DFT results

| formula | space group | theory | result |
|---|---|---|---|
| monoclinic ordered Mg0.4Cd0.4Zn0.2S | Cm, no. 8 | MACE-MPA-0 (machine-learned potential) | unit cell volume (20 atoms) 473.7 Å³ |
| Ca3Au9Sn2 | C2/m | r²SCAN | unit cell volume (Z = 2) 609.4 Å³ |